* La3AlO in Pm-3m: r2SCAN+rVV10 (remark: without LO-TO splitting) highest phonon wavenumber at q = 0 (without LO–TO splitting) 361 1/cm
* Hf4GeSe5 in C2/m: r2SCAN meta-GGA bulk resistivity times mean free path along the axis where the product is largest 71.0 ×10⁻¹⁶ Ω m²
* Rb2KAg3Sb2 in R-3m: mBJ electron band mass 0.40 m_0
* MnRh2Al3 in P4/mmm, (001) biaxial strain, ε = +0.75%: DFT (PBEsol) lowest optical-branch frequency at the BZ center (negative for an imaginary mode) 122.2 1/cm
* BiIn2Te4 in P4/nnc, electrons: HSE06 + SOC (PF/τ)_max (300 K) 5.9 ×10¹⁰ W/(m K² s), (PF/τ)_max (600 K) 6.4 ×10¹⁰ W/(m K² s), (PF/τ)_max (900 K) 6.6 ×10¹⁰ W/(m K² s)
* BaIn2As2 in P2_1/m: r2SCAN+rVV10 density-of-states mass of conduction electrons 0.32 m_0, conduction-band effective DOS at room temperature 4.6e+18 cm⁻³, energy separation to the next conduction band 0.33 eV, valence-band hole effective mass 0.63 m_0, m*_DOS,h 0.82 m_0, valence band effective density of states Nv at room temperature 1.9e+19 cm⁻³
* C, Na migration by the interstitial mechanism, diamond-cubic, charge +1: CCSD(T) embedded in RPA+ three-dimensional diffusion barrier 2.09 eV
* La2Ni3Al9 in C2/c: r2SCAN meta-GGA La 5d contribution to N(EF) in states per eV per La atom 0.89, La 4f contribution to N(EF) in states per eV per La atom 0.076, Ni 3d contribution to N(EF) in states per eV per Ni atom 0.49, Al 3p contribution to N(EF) in states per eV per Al atom 0.18
* BaNb2O3(PO4)2 in R-3c: r2SCAN meta-GGA BTE-calculated LTC along the a axis at room temperature using r2SCAN 1.70 W m-1 K-1, κph(300 K) parallel to b from the Peierls–Boltzmann equation at the r²SCAN level 1.70 W m-1 K-1, phonon thermal conductivity along the c axis at room temperature from r2SCAN Boltzmann transport calculations 1.19 W m-1 K-1, phonon MFP at 50% of cumulative κL at room temperature from the Boltzmann transport equation with r2SCAN 3.8 nm, average lattice thermal conductivity κL at room temperature without isotope scattering (Boltzmann transport equation, r2SCAN) 1.54 W m-1 K-1, relative weight of four-phonon processes in the scattering of heat-conducting phonons at room temperature (r2SCAN Boltzmann transport) 18.2 %
* Ga2BiSbSe8 in Cmmm: r2SCAN meta-GGA mean atomic volume 26.5 Å3/atom
* IrSn2 in Fm-3m: r2SCAN meta-GGA critical temperature Tc (Coulomb pseudopotential μ* = 0.10) 1.2 K, critical temperature Tc (Coulomb pseudopotential μ* = 0.16) 0.30 K
* CaNi4Ge in Cmmm: r2SCAN meta-GGA Im ε_inter at ħω = 0.5 eV 106, Im ε_inter at ħω = 0.75 eV 66, Im ε_inter at ħω = 1 eV 43, Im ε_inter at ħω = 1.25 eV 29, Im ε_inter at ħω = 1.5 eV 25, Im ε_inter at ħω = 2 eV 18
* TmMo6Se8 in R-3: r2SCAN meta-GGA unscreened Drude plasma frequency ħω_p 1.27 eV, lowest bare plasma energy over all polarisations 0.83 eV, energy of the lowest-lying plasmon 21.40 eV, solar absorptance of an opaque sample 60 %, visible light transmittance of a 10 nm film 26 %, energy width ΔE of the hyperbolic window 0.00 eV
* Li3NiAl2O6 in P-1: r2SCAN+U shifted to the HSE06 gap calculated excess of the optical onset over the energy gap 0.19 eV, photon energy hν at the 10 per micron onset of direct absorption 3.79 eV, direct-transition absorption coefficient α(589 nm) 0.00 per μm, maximum theoretical PV efficiency for a 0.5-micrometer-thick absorber (direct absorption only) 6.5 %
* HfTaC2 in P4/mmm: r2SCAN meta-GGA mean imaginary part of the interband dielectric function from 800 to 2500 nm 7.9
* cubic CaF2(111) with a monoclinic YTaO4(010) overlayer: r2SCAN+rVV10 work of separation 0.93 J/m², d_min (film–substrate) 2.25 Å, interface dipole 0.95 eV
* Cd3Sc2Ge3O12 in Ia-3d: r2SCAN meta-GGA shortest Ge–O bond length 1.76 Å, shortest Sc–O bond length 2.09 Å, shortest Cd–O bond length 2.40 Å
* Pt2AuGe4 in C2/m: r2SCAN meta-GGA formation energy per atom -0.23 eV/atom
* Cs6Mn3Cl14 in P3: r2SCAN+U+rVV10 valence band effective density of states Nv at room temperature 9.7e+20 cm⁻³, energy separation to the next valence band of the same spin 0.00 eV, energy separation between the spin-up and spin-down valence-band maxima 0.86 eV
* Rb4KTl3Cl8 in R-3m: r2SCAN+rVV10 shifted to the HSE06 gap n(0) 1.74, ε∞ 3.01, n at 589 nm 1.77, Δn (long-wavelength limit) 0.004, birefringence value (Δn) at λ = 589 nm 0.005, νd 29
* vanadium monoboride (VB) in Pnma: r2SCAN meta-GGA unscreened plasma frequency 3.57 eV, √⟨v_F²⟩ 4.32 ×10⁵ m/s, ρλ 17.4 ×10⁻¹⁶ Ω m², ħω_p,min 3.22 eV, maximum plasma energy ħω_p 3.91 eV, ρλ product along the best axis 15.5 ×10⁻¹⁶ Ω m²
* Cd2GaBiO6 in R3: MACE-MPA-0 (machine-learned potential) Hill shear modulus 49.98 GPa, modulus of elasticity (Hill average) 133.6 GPa, C11 243.6 GPa, C12 129.5 GPa, C13 91.51 GPa, C33 161.6 GPa
* La3AlTiS7 in P6_3: r2SCAN meta-GGA E_above_hull 0.0 meV per atom, E_coh per atom 5.53 eV/atom, calculated density 4.27 g/cc
* GdCuO3 in Pnma, (100) slab, 9.4 Å thick layer: MACE-MPA-0 (machine-learned potential) E_surf 0.97 J/m²